Computed values

Calculations on rock-salt YbO with PBEsol, harmonic, at constant volume yield a constant-volume heat capacity at 298 K (PBEsol, harmonic approximation) of 43.8 J/(mol K).